aluminum molybdenum oxide (AlMoO₃) [R3m], temperature: 300 | r2SCAN+U | 4-phonon to total scattering rate ratio τ_4ph⁻¹/τ_tot⁻¹ for heat-carrying modes (phonon BTE, r2SCAN+U, 300 K): 7.8 % | phonon mean free path at 50% cumulative lattice thermal conductivity at room temperature (BTE, r2SCAN+U): 85.8 nm
copper palladium oxide (CuPdO₂) [P4₂/mmc], temperature: 300 | r2SCAN+U | 4-phonon to total scattering rate ratio τ_4ph⁻¹/τ_tot⁻¹ for heat-carrying modes (phonon BTE, r2SCAN+U, 300 K): 8.9 % | phonon mean free path at 50% cumulative lattice thermal conductivity at room temperature (BTE, r2SCAN+U): 157.9 nm | enhancement of lattice thermal conductivity by isotopic purification at room temperature (r2SCAN+U): 5.8 %